{"formula": "wurtzite magnesium telluride", "xc": "r²SCAN+rVV10", "isochoric specific heat at 298 K [J/(g K)]": 0.308}
{"formula": "F-43m HoNiSb(110) on F-43m GaAs(110)", "xc": "r²SCAN+rVV10 with HSE06 band edges", "remark": "4f levels left out", "valence offset (film less substrate) [eV]": 0.259, "conduction offset (film less substrate) [eV]": -0.633}
{"formula": "Cd4Po2SSe", "sg": "Aem2", "xc": "r²SCAN", "remark": "doubtful: the gap is so narrow that the bands may be inverted", "mean electron mass [m_e]": 0.04}
{"formula": "Ag3F9Ge", "sg": "C2/c", "xc": "r²SCAN", "energy of formation [eV/atom]": -1.8}
{"formula": "BiCu2LaO2S2", "sg": "P4mm", "xc": "r²SCAN", "nearest neighbours (Bi–O) [Å]": 2.28, "nearest neighbours (Cu–S) [Å]": 2.34, "nearest neighbours (La–O) [Å]": 2.40}
{"formula": "Al7BN8", "sg": "Cm", "xc": "r²SCAN", "field gradient Vzz (B) [×10²¹ V/m²]": -0.36, "field gradient's asymmetry (B)": 0.36, "quadrupole coupling size (B) [MHz]": 0.354, "highest NQR line (B) [MHz]": 0.181}
{"formula": "AuV", "sg": "Pmma", "case": "using the VPt cell parameters", "xc": "PET-OMAD-S (machine-learned potential)", "lowest optical phonon at the zone centre (negative if imaginary) [cm⁻¹]": 99.48}
{"formula": "BiNbO6Sn2", "sg": "R3", "xc": "optB88-vdW", "hole mass (harmonic mean over directions) [m_e]": 0.615}
{"formula": "O8Ti3V", "sg": "C222", "xc": "r²SCAN+U", "density [g/cm³]": 3.90}
{"formula": "AlSiTe3", "sg": "P-31m", "xc": "the RPA on parting layers (on PBEsol's orbitals, with r²SCAN+D4's spacing and relaxation)", "exfoliation energy by the RPA [meV/Å²]": 14.8}
{"formula": "MgScZn", "sg": "P-62m", "xc": "r²SCAN", "mean Bader charge (Sc) [e]": 1.40, "mean Bader charge (Mg) [e]": 1.36, "mean Bader charge (Zn) [e]": -2.76}
{"formula": "In2AlN3", "sg": "Cmc21", "case": "N on Al's site", "xc": "r²SCAN with HSE06 band edges", "remark": "further charges may be stable", "zero phonon line (electron capture at charge +2) [eV]": 1.18, "relaxation energy (electron capture at charge +2) [eV]": 1.38, "mean phonon energy (electron capture at charge +2) [meV]": 10, "lower bound on the Huang Rhys factor (electron capture at charge +2)": 134.0, "classical barrier to nonradiative capture (electron capture at charge +2) [eV]": 0.01}